{"compound": "Sr₂YCu₂NbO₈", "space_group": "P4/mmm", "method": "r2SCAN+U", "magnetic moment [μB per formula unit]": 0.00}
{"compound": "BiCuO₂", "space_group": "R3̄m", "method": "DFT-r2SCAN", "magnetic moment [μB per formula unit]": 0.00}
{"compound": "K3TaS4", "space_group": "I-43m", "method": "DFT-r2SCAN", "magnetic moment [μB per formula unit]": 0.00}
{"compound": "NdRu2Zn2B", "space_group": "P4/mmm", "method": "DFT-PBE", "remark": "4f moments left out", "magnetic moment [μB per formula unit]": 0.00}
{"compound": "Ag2Cr3Se4S2Te", "space_group": "P3", "method": "DFT-PBEsol", "remark": "another spin order may be lower", "magnetic moment [μB per formula unit]": 1.97}
{"compound": "NaCuNb₂S₄", "space_group": "P3m1", "method": "r2SCANh", "magnetic moment [μB per formula unit]": 0.00}
{"compound": "MoFeAs₂", "space_group": "Pnma", "method": "DFT-r2SCAN", "magnetic moment [μB per formula unit]": 0.00}
{"compound": "MgPtF₆", "space_group": "R3̄", "method": "DFT-r2SCAN", "magnetic moment [μB per formula unit]": 0.00}
{"compound": "Ca₇InV₈O₁₆", "space_group": "C2", "method": "DFT-HSE06", "magnetic moment [μB per formula unit]": 0.00}
{"compound": "Zr₅CuSn₃", "space_group": "P6₃/mcm", "method": "DFT-r2SCAN", "magnetic moment [μB per formula unit]": 0.00}
{"compound": "Y₂VO₅", "space_group": "C2/c", "method": "r2SCAN+U", "remark": "the magnetic order is undecided", "magnetic moment [μB per formula unit]": 1.00}
{"compound": "Pd₂Cd₅Ga", "space_group": "I4/mcm", "method": "DFT-r2SCAN", "magnetic moment [μB per formula unit]": 0.00}
{"compound": "CsWBr₆", "space_group": "C2/c", "method": "r2SCAN+U+rVV10", "magnetic moment [μB per formula unit]": 0.00}
{"compound": "CuZnCoFeS₄", "space_group": "P4̄2₁m", "method": "r2SCAN+rVV10", "magnetic moment [μB per formula unit]": 0.00}
{"compound": "CuW₃TeI₅", "space_group": "P1̄", "method": "r2SCAN+rVV10", "magnetic moment [μB per formula unit]": 0.00}
{"compound": "ZrTiFeAl₃", "space_group": "R3m", "method": "LDA+SOC", "remark": "another spin order may be lower", "magnetic moment [μB per formula unit]": 0.93}
{"compound": "FeCoPtMn₅", "space_group": "Pmm2", "method": "DFT-r2SCAN", "remark": "another spin order may be lower", "magnetic moment [μB per formula unit]": 19.33}
{"compound": "Zr₄Ni₂N", "space_group": "Fd3̄m", "method": "DFT-r2SCAN", "magnetic moment [μB per formula unit]": 0.00}
{"compound": "ZnNi₃O₄", "space_group": "R3̄m", "method": "PBE0", "magnetic moment [μB per formula unit]": 0.00}
{"compound": "LaAl3N4", "space_group": "I-42m", "method": "DFT-r2SCAN", "magnetic moment [μB per formula unit]": 0.00}
{"compound": "NbI3", "space_group": "Pmmn", "method": "r2SCAN+rVV10", "magnetic moment [μB per formula unit]": 0.00}
{"compound": "thiospinel MnCr₂S₄", "method": "optB88-vdW", "magnetic moment [μB per formula unit]": 1.00}
{"compound": "RhCoHgAl", "space_group": "F4̄3m", "method": "DFT-PBEsol", "magnetic moment [μB per formula unit]": 0.20}
{"compound": "L10 FePt", "method": "DFT-PBEsol", "magnetic moment [μB per formula unit]": 3.21}
{"compound": "AuInCl₆", "space_group": "C2", "method": "r2SCAN+rVV10", "magnetic moment [μB per formula unit]": 0.00}
{"compound": "Co₂NiAl₃", "space_group": "P3̄m1", "method": "DFT-PBE", "magnetic moment [μB per formula unit]": 1.17}
{"compound": "Li2MgGe", "space_group": "Fm-3m", "method": "DFT-r2SCAN", "magnetic moment [μB per formula unit]": 0.00}
{"compound": "ThTl₃", "space_group": "Pm3̄m", "method": "DFT-r2SCAN", "magnetic moment [μB per formula unit]": 0.00}
{"compound": "FePtNi2", "space_group": "Cmmm", "method": "DFT (LDA)", "remark": "another spin order may be lower", "magnetic moment [μB per formula unit]": 4.38}
{"compound": "Ba₁₉In₉N₉", "space_group": "C2/m", "method": "DFT-r2SCAN", "magnetic moment [μB per formula unit]": 0.00}
{"compound": "ScHS", "space_group": "P4/nmm", "method": "HSEsol", "magnetic moment [μB per formula unit]": 0.00}
{"compound": "TlAuO2", "space_group": "I-42d", "method": "DFT-PBEsol", "magnetic moment [μB per formula unit]": 0.00}